K3Sr2PaO6 in #12; DFT (r2SCAN); mean Bader basin volume (K): 19.9 Å³; mean Bader basin volume (Sr): 17.3 Å³; mean Bader basin volume (Pa): 16.1 Å³; mean Bader basin volume (O): 17.3 Å³
Pd8Cu2Ge in #12; DFT (r2SCAN); mean Bader basin volume (Pd): 15.3 Å³; mean Bader basin volume (Cu): 11.3 Å³; mean Bader basin volume (Ge): 12.8 Å³
HfTiIrPd in #216; DFT (r2SCAN); mean Bader basin volume (Hf): 12.7 Å³; mean Bader basin volume (Ti): 10.0 Å³; mean Bader basin volume (Ir): 24.4 Å³; mean Bader basin volume (Pd): 19.1 Å³
Cr3Se4 in #164; r2SCAN+rVV10; mean Bader basin volume (Cr): 11.1 Å³; mean Bader basin volume (Se): 26.3 Å³
TlFe(AsO4)2 in #119; r2SCAN+U; mean Bader basin volume (Tl): 13.3 Å³; mean Bader basin volume (Fe): 8.0 Å³; mean Bader basin volume (As): 7.8 Å³; mean Bader basin volume (O): 13.3 Å³
C18H13F3INO2 in #2; r2SCAN+rVV10; mean Bader basin volume (C): 9.6 Å³; mean Bader basin volume (H): 6.4 Å³; mean Bader basin volume (O): 14.0 Å³; mean Bader basin volume (N): 14.6 Å³; mean Bader basin volume (I): 45.3 Å³; mean Bader basin volume (F): 14.9 Å³
C13H16N2O9 in P21; r2SCAN+rVV10; mean Bader basin volume (C): 7.1 Å³; mean Bader basin volume (H): 4.9 Å³; mean Bader basin volume (O): 16.1 Å³; mean Bader basin volume (N): 12.1 Å³
Ba3PtP in #14; r2SCAN+rVV10; mean Bader basin volume (Ba): 30.7 Å³; mean Bader basin volume (Pt): 39.3 Å³; mean Bader basin volume (P): 40.0 Å³
Hf2TiC2 in #12; DFT (r2SCAN); mean Bader basin volume (Hf): 14.4 Å³; mean Bader basin volume (Ti): 12.8 Å³; mean Bader basin volume (C): 14.3 Å³
V5PdPt4 in #123; DFT (r2SCAN); mean Bader basin volume (V): 10.0 Å³; mean Bader basin volume (Pd): 17.6 Å³; mean Bader basin volume (Pt): 18.6 Å³
Cu3CoS4 in #121; DFT (r2SCAN); mean Bader basin volume (Cu): 12.7 Å³; mean Bader basin volume (Co): 11.7 Å³; mean Bader basin volume (S): 21.8 Å³
KPb2NpBr8 in P2/m; r2SCAN+U; mean Bader basin volume (K): 21.9 Å³; mean Bader basin volume (Pb): 26.4 Å³; mean Bader basin volume (Np): 22.4 Å³; mean Bader basin volume (Br): 43.1 Å³
CoFeF4 in #14; r2SCAN+U; mean Bader basin volume (Co): 9.3 Å³; mean Bader basin volume (Fe): 9.8 Å³; mean Bader basin volume (F): 13.1 Å³
Y3RuO7 in #20; DFT (r2SCAN); mean Bader basin volume (Y): 12.3 Å³; mean Bader basin volume (Ru): 10.0 Å³; mean Bader basin volume (O): 13.6 Å³
Na3ZrF8 in #63; DFT (r2SCAN); mean Bader basin volume (Na): 8.6 Å³; mean Bader basin volume (Zr): 9.8 Å³; mean Bader basin volume (F): 17.6 Å³
Mg4In2Ga in #71; DFT (r2SCAN); mean Bader basin volume (Mg): 8.9 Å³; mean Bader basin volume (In): 37.0 Å³; mean Bader basin volume (Ga): 47.4 Å³
Pr2Ni2Sn in #71; DFT (r2SCAN); mean Bader basin volume (Pr): 21.6 Å³; mean Bader basin volume (Ni): 18.7 Å³; mean Bader basin volume (Sn): 28.2 Å³
LaAc2CuS5 in Cmc21; DFT (r2SCAN); mean Bader basin volume (La): 20.9 Å³; mean Bader basin volume (Cu): 13.8 Å³; mean Bader basin volume (Ac): 24.0 Å³; mean Bader basin volume (S): 27.9 Å³
Sc2TiZn6 in #191; DFT (r2SCAN); mean Bader basin volume (Sc): 11.6 Å³; mean Bader basin volume (Ti): 12.5 Å³; mean Bader basin volume (Zn): 18.5 Å³
Ca2Y3Mg2 in Cmmm; DFT (r2SCAN); mean Bader basin volume (Ca): 26.4 Å³; mean Bader basin volume (Y): 29.1 Å³; mean Bader basin volume (Mg): 43.5 Å³
C13H13F3O2 in #2; r2SCAN+rVV10; mean Bader basin volume (C): 8.7 Å³; mean Bader basin volume (H): 6.1 Å³; mean Bader basin volume (O): 16.2 Å³; mean Bader basin volume (F): 15.1 Å³
SrCdAsH in P63mc; DFT (r2SCAN); mean Bader basin volume (Sr): 20.0 Å³; mean Bader basin volume (Cd): 23.3 Å³; mean Bader basin volume (As): 34.4 Å³; mean Bader basin volume (H): 11.1 Å³
C15H10O2 in P-1; r2SCAN+rVV10; mean Bader basin volume (C): 10.5 Å³; mean Bader basin volume (H): 6.2 Å³; mean Bader basin volume (O): 15.9 Å³
Ag2InSiTe4 in Fmm2; r2SCAN+rVV10; mean Bader basin volume (Ag): 25.0 Å³; mean Bader basin volume (In): 28.1 Å³; mean Bader basin volume (Si): 17.5 Å³; mean Bader basin volume (Te): 39.1 Å³